Computed values

IrSnSb [F-43m]; r2SCAN; volume of the unit cell: 262.3 Å³; number of formula units Z: 4; volume per atom: 21.86 Å³
BaSr3O3 [R3m]; MACE-MPA-0 (machine-learned potential); volume of the unit cell (hexagonal axes, 21 atoms): 608.5 Å³
cubic indium nitride; r²SCAN+D4; volume of the unit cell: 124.4 Å³; number of atoms in the cell: 8; volume per atom: 15.55 Å³
TiSn4S10 [P-3m1]; MACE-MPA-0+D3(BJ) (machine-learned potential); volume of the unit cell (15 atoms): 322.0 Å³; volume per atom: 21.47 Å³
NiMo [P4/mmm]; PBE; volume of the unit cell (2 atoms): 26.42 Å³
calcium carbonate (CaCO3) [Pnma]; SevenNet-l3i5 (machine-learned potential); volume of the unit cell (20 atoms): 258.1 Å³
LuBiAsCl3 [P-3]; r²SCAN+rVV10; volume of the unit cell (Z = 6): 1097 Å³
Sr6GeN2S [P4/mmm]; PBEsol; volume of the unit cell: 258.3 Å³; number of atoms in the cell: 10
rock salt cadmium telluride; RPBE; volume of the unit cell (8 atoms): 240.2 Å³; volume per atom: 30.03 Å³
InGaO2 [P63/mmc]; PET-MAD-S 1.6+D3(BJ) (machine-learned potential); volume of the unit cell: 100.4 Å³; number of formula units Z: 2; volume per atom: 12.55 Å³
InAl5N6 [Pm]; TPSS; volume of the unit cell (12 atoms): 136.2 Å³
K2Cu3As4O12 [C2/m]; r²SCAN+U; volume of the unit cell: 588.0 Å³; number of atoms in the cell: 42; volume per atom: 14.00 Å³
NiAg27Al4 [Pm-3m]; r2SCAN; volume of the unit cell: 536.3 Å³; number of formula units Z: 1
In2O3 [C2/m]; r²SCAN+D4; volume of the unit cell (Z = 6): 364.7 Å³
LaCoZn [P-6m2]; LAK (remark: doubtful: a missing or small moment may come from starting with too little spin, or none); volume of the unit cell (Z = 1): 66.06 Å³; volume per atom: 22.02 Å³
ordered Hf0.5Zr0.5O2 [Cmmm]; MACE-MPA-0 (machine-learned potential); volume of the unit cell (12 atoms): 156.5 Å³
CuNi3O4 [Fmmm]; HSE06; volume of the unit cell: 319.1 Å³; number of atoms in the cell: 32
MoSn2S4Se2 [P-3m1]; rev-vdW-DF2; volume of the unit cell: 199.2 Å³; number of formula units Z: 1
Sc3AsSe3 [Pm-3m]; r2SCAN; volume of the unit cell: 158.5 Å³; number of atoms in the cell: 7
ZrPtSi2 [Pmma]; r2SCAN; volume of the unit cell (Z = 2): 132.8 Å³
TlAlPAs [P3m1]; PET-OMat-S+D3(BJ) (machine-learned potential); volume of the unit cell (4 atoms): 99.71 Å³
GaInPAs [Pmm2]; r2SCAN; volume of the unit cell: 96.65 Å³; number of atoms in the cell: 4; volume per atom: 24.16 Å³
NbVN2 [P-6m2]; PET-OMAD-S (machine-learned potential); volume of the unit cell: 38.31 Å³; number of formula units Z: 1
MgTiTe [P4/nmm]; r²SCAN+rVV10; volume of the unit cell: 686.7 Å³; number of formula units Z: 10
C9H13NO4 [P21]; r²SCAN+rVV10; volume of the unit cell (54 atoms): 483.8 Å³
SrAu2SiS4 [I222]; r2SCAN; volume of the unit cell: 380.9 Å³; number of formula units Z: 2
Mg5HgS6 [P3m1]; LDA; volume of the unit cell (Z = 1): 274.1 Å³; volume per atom: 22.84 Å³
LaAg(CO3)2 [C2/c]; HSE06; volume of the unit cell: 566.4 Å³; number of atoms in the cell: 40
AlGa4As5 [I-4]; PET-OMat-S+D3(BJ) (machine-learned potential); volume of the unit cell: 458.4 Å³; number of formula units Z: 2; volume per atom: 22.92 Å³
LiCuFeO4 [Imma]; r2SCAN; volume of the unit cell (28 atoms): 286.7 Å³
La3N2Se [Cmcm]; r2SCAN; volume of the unit cell: 548.2 Å³; number of atoms in the cell: 24; volume per atom: 22.84 Å³
ordered Cd0.5Zn0.5O [R3m]; r2SCAN; volume of the unit cell (hexagonal axes, 12 atoms): 166.6 Å³